Computed values

We ran r²SCAN on Tb2Ti3Si4 (P41212) and found that its imaginary dielectric function ε_2 (interband only) at 0.5 eV is 67, its imaginary dielectric function ε_2 (interband only) at 0.75 eV is 42, its imaginary dielectric function ε_2 (interband only) at 1 eV is 25, its imaginary dielectric function ε_2 (interband only) at 1.25 eV is 18, its imaginary dielectric function ε_2 (interband only) at 1.5 eV is 19 and its imaginary dielectric function ε_2 (interband only) at 2 eV is 17.
When Cu1 Mg4 Pt5 (P4/mmm) is calculated with r²SCAN, the imaginary dielectric function ε_2 (interband only) at 0.5 eV is 16, the imaginary dielectric function ε_2 (interband only) at 0.75 eV is 20, the imaginary dielectric function ε_2 (interband only) at 1 eV is 22, the imaginary dielectric function ε_2 (interband only) at 1.25 eV is 23, the imaginary dielectric function ε_2 (interband only) at 1.5 eV is 22 and the imaginary dielectric function ε_2 (interband only) at 2 eV is 18.
When Fe3 Ge2 Y1 (P63/mmc) is calculated with r²SCAN, the imaginary dielectric function ε_2 (interband only) at 3 eV is 11 and the imaginary dielectric function ε_2 (interband only) at 5 eV is 8.5.
When As1 Se2 Sn3 (C2/c) is calculated with r2SCAN+rVV10, the imaginary dielectric function ε_2 (interband only) at 3 eV is 18 and the imaginary dielectric function ε_2 (interband only) at 5 eV is 4.0.
We ran r²SCAN on Sr2Zn3Al4Ge (P-4m2) and found that its imaginary dielectric function ε_2 (interband only) at 0.5 eV is 85, its imaginary dielectric function ε_2 (interband only) at 0.75 eV is 50, its imaginary dielectric function ε_2 (interband only) at 1 eV is 22, its imaginary dielectric function ε_2 (interband only) at 1.25 eV is 15, its imaginary dielectric function ε_2 (interband only) at 1.5 eV is 15 and its imaginary dielectric function ε_2 (interband only) at 2 eV is 25.
When h-ZrRuP (P-62m) is calculated with r²SCAN, the imaginary dielectric function ε_2 (interband only) at 3 eV is 20 and the imaginary dielectric function ε_2 (interband only) at 5 eV is 9.5.
We ran r²SCAN on Au2 Cu1 Mn1 (I4/mmm) and found that its imaginary dielectric function ε_2 (interband only) at 0.5 eV is 91, its imaginary dielectric function ε_2 (interband only) at 0.75 eV is 52, its imaginary dielectric function ε_2 (interband only) at 1 eV is 27, its imaginary dielectric function ε_2 (interband only) at 1.25 eV is 23, its imaginary dielectric function ε_2 (interband only) at 1.5 eV is 18 and its imaginary dielectric function ε_2 (interband only) at 2 eV is 17.
We ran r²SCAN on P1 Sb3 Ti5 (P63/mcm) and found that its imaginary dielectric function ε_2 (interband only) at 0.5 eV is 73, its imaginary dielectric function ε_2 (interband only) at 0.75 eV is 56, its imaginary dielectric function ε_2 (interband only) at 1 eV is 41, its imaginary dielectric function ε_2 (interband only) at 1.25 eV is 30, its imaginary dielectric function ε_2 (interband only) at 1.5 eV is 24 and its imaginary dielectric function ε_2 (interband only) at 2 eV is 17.
When Hf2ZrAl2 (P4/mbm) is calculated with r²SCAN, the imaginary dielectric function ε_2 (interband only) at 3 eV is 12 and the imaginary dielectric function ε_2 (interband only) at 5 eV is 9.6.
We ran r²SCAN on Al4 Ni13 Y6 (Im-3m) and found that its imaginary dielectric function ε_2 (interband only) at 3 eV is 12 and its imaginary dielectric function ε_2 (interband only) at 5 eV is 6.1.
When Pt6 Sc1 Ti1 (P4/mmm) is calculated with r²SCAN, the imaginary dielectric function ε_2 (interband only) at 3 eV is 30 and the imaginary dielectric function ε_2 (interband only) at 5 eV is 7.4.
When Rh3 Ti2 Zn2 (C2/m) is calculated with r²SCAN, the imaginary dielectric function ε_2 (interband only) at 0.5 eV is 14, the imaginary dielectric function ε_2 (interband only) at 0.75 eV is 32, the imaginary dielectric function ε_2 (interband only) at 1 eV is 31, the imaginary dielectric function ε_2 (interband only) at 1.25 eV is 31, the imaginary dielectric function ε_2 (interband only) at 1.5 eV is 27 and the imaginary dielectric function ε_2 (interband only) at 2 eV is 21.
When Ba2 Pd3 Sb4 Zn1 (P-4m2) is calculated with r2SCAN+rVV10, the imaginary dielectric function ε_2 (interband only) at 3 eV is 10 and the imaginary dielectric function ε_2 (interband only) at 5 eV is 7.9.
When Ca2 Mg3 Sr2 (Cmmm) is calculated with r²SCAN, the imaginary dielectric function ε_2 (interband only) at 3 eV is 4.8 and the imaginary dielectric function ε_2 (interband only) at 5 eV is 1.9.
We ran r²SCAN on Ca1 Pd7 Sb2 (I4/mmm) and found that its imaginary dielectric function ε_2 (interband only) at 0.5 eV is 38, its imaginary dielectric function ε_2 (interband only) at 0.75 eV is 50, its imaginary dielectric function ε_2 (interband only) at 1 eV is 35, its imaginary dielectric function ε_2 (interband only) at 1.25 eV is 23, its imaginary dielectric function ε_2 (interband only) at 1.5 eV is 19 and its imaginary dielectric function ε_2 (interband only) at 2 eV is 18.
When In5 Pd6 Sn1 (Cmmm) is calculated with r²SCAN, the imaginary dielectric function ε_2 (interband only) at 3 eV is 8.8 and the imaginary dielectric function ε_2 (interband only) at 5 eV is 7.5.
We ran r²SCAN on CaPdAs (I41md) and found that its imaginary dielectric function ε_2 (interband only) at 0.5 eV is 49, its imaginary dielectric function ε_2 (interband only) at 0.75 eV is 15, its imaginary dielectric function ε_2 (interband only) at 1 eV is 15, its imaginary dielectric function ε_2 (interband only) at 1.25 eV is 6.5, its imaginary dielectric function ε_2 (interband only) at 1.5 eV is 10 and its imaginary dielectric function ε_2 (interband only) at 2 eV is 13.
We ran r²SCAN on La4 Zn3 (R-3m) and found that its imaginary dielectric function ε_2 (interband only) at 3 eV is 8.1 and its imaginary dielectric function ε_2 (interband only) at 5 eV is 4.5.
When Ho2 Te5 (Cmcm) is calculated with r2SCAN+rVV10, the imaginary dielectric function ε_2 (interband only) at 0.5 eV is 22, the imaginary dielectric function ε_2 (interband only) at 0.75 eV is 16, the imaginary dielectric function ε_2 (interband only) at 1 eV is 7.2, the imaginary dielectric function ε_2 (interband only) at 1.25 eV is 5.0, the imaginary dielectric function ε_2 (interband only) at 1.5 eV is 4.0 and the imaginary dielectric function ε_2 (interband only) at 2 eV is 2.9.
When VMoCo6 (P4/mmm) is calculated with r²SCAN, the imaginary dielectric function ε_2 (interband only) at 0.5 eV is 29, the imaginary dielectric function ε_2 (interband only) at 0.75 eV is 46, the imaginary dielectric function ε_2 (interband only) at 1 eV is 70, the imaginary dielectric function ε_2 (interband only) at 1.25 eV is 72, the imaginary dielectric function ε_2 (interband only) at 1.5 eV is 70 and the imaginary dielectric function ε_2 (interband only) at 2 eV is 51.
We ran r²SCAN on ordered V2Sn0.5Ge0.5N (P-6m2) and found that its imaginary dielectric function ε_2 (interband only) at 0.5 eV is 32, its imaginary dielectric function ε_2 (interband only) at 0.75 eV is 49, its imaginary dielectric function ε_2 (interband only) at 1 eV is 50, its imaginary dielectric function ε_2 (interband only) at 1.25 eV is 31, its imaginary dielectric function ε_2 (interband only) at 1.5 eV is 25 and its imaginary dielectric function ε_2 (interband only) at 2 eV is 16.
We ran r²SCAN on La1 Ru2 Zn3 (P6/mmm) and found that its imaginary dielectric function ε_2 (interband only) at 0.5 eV is 137, its imaginary dielectric function ε_2 (interband only) at 0.75 eV is 75, its imaginary dielectric function ε_2 (interband only) at 1 eV is 44, its imaginary dielectric function ε_2 (interband only) at 1.25 eV is 38, its imaginary dielectric function ε_2 (interband only) at 1.5 eV is 31 and its imaginary dielectric function ε_2 (interband only) at 2 eV is 19.
When Ce1 O6 Sr1 Ti2 (I-42m) is calculated with r2SCAN+U, the imaginary dielectric function ε_2 (interband only) at 0.5 eV is 1.5, the imaginary dielectric function ε_2 (interband only) at 0.75 eV is 1.0, the imaginary dielectric function ε_2 (interband only) at 1 eV is 1.0, the imaginary dielectric function ε_2 (interband only) at 1.25 eV is 0.92, the imaginary dielectric function ε_2 (interband only) at 1.5 eV is 0.88 and the imaginary dielectric function ε_2 (interband only) at 2 eV is 0.31.
When LaZnIn5 (P4/mmm) is calculated with r²SCAN, the imaginary dielectric function ε_2 (interband only) at 3 eV is 11 and the imaginary dielectric function ε_2 (interband only) at 5 eV is 5.0.
We ran r²SCAN on ordered Hf0.5Zr0.5Pd3 (P63/mmc) and found that its imaginary dielectric function ε_2 (interband only) at 3 eV is 24 and its imaginary dielectric function ε_2 (interband only) at 5 eV is 9.8.
We ran r²SCAN on Pt2InAl (Pmmm) and found that its imaginary dielectric function ε_2 (interband only) at 3 eV is 10 and its imaginary dielectric function ε_2 (interband only) at 5 eV is 7.1.
When YPt4Ge12 (Im-3) is calculated with r²SCAN, the imaginary dielectric function ε_2 (interband only) at 0.5 eV is 107, the imaginary dielectric function ε_2 (interband only) at 0.75 eV is 73, the imaginary dielectric function ε_2 (interband only) at 1 eV is 52, the imaginary dielectric function ε_2 (interband only) at 1.25 eV is 27, the imaginary dielectric function ε_2 (interband only) at 1.5 eV is 15 and the imaginary dielectric function ε_2 (interband only) at 2 eV is 15.
When Cu1 Pd2 Pt6 (P-6m2) is calculated with r²SCAN, the imaginary dielectric function ε_2 (interband only) at 0.5 eV is 142, the imaginary dielectric function ε_2 (interband only) at 0.75 eV is 78, the imaginary dielectric function ε_2 (interband only) at 1 eV is 45, the imaginary dielectric function ε_2 (interband only) at 1.25 eV is 31, the imaginary dielectric function ε_2 (interband only) at 1.5 eV is 24 and the imaginary dielectric function ε_2 (interband only) at 2 eV is 17.
When Ni1 Pt1 Rh1 W1 (I-4m2) is calculated with r²SCAN, the imaginary dielectric function ε_2 (interband only) at 3 eV is 41 and the imaginary dielectric function ε_2 (interband only) at 5 eV is 8.7.
We ran r²SCAN on BaY2Si6 (P6/mmm) and found that its imaginary dielectric function ε_2 (interband only) at 0.5 eV is 68, its imaginary dielectric function ε_2 (interband only) at 0.75 eV is 65, its imaginary dielectric function ε_2 (interband only) at 1 eV is 54, its imaginary dielectric function ε_2 (interband only) at 1.25 eV is 45, its imaginary dielectric function ε_2 (interband only) at 1.5 eV is 30 and its imaginary dielectric function ε_2 (interband only) at 2 eV is 15.
When C1 Y2 (Cmcm) is calculated with r²SCAN, the imaginary dielectric function ε_2 (interband only) at 3 eV is 7.5 and the imaginary dielectric function ε_2 (interband only) at 5 eV is 5.7.
We ran r²SCAN on Cu1 Rh3 Sr2 Zn4 (P-4m2) and found that its imaginary dielectric function ε_2 (interband only) at 0.5 eV is 68, its imaginary dielectric function ε_2 (interband only) at 0.75 eV is 52, its imaginary dielectric function ε_2 (interband only) at 1 eV is 29, its imaginary dielectric function ε_2 (interband only) at 1.25 eV is 28, its imaginary dielectric function ε_2 (interband only) at 1.5 eV is 23 and its imaginary dielectric function ε_2 (interband only) at 2 eV is 17.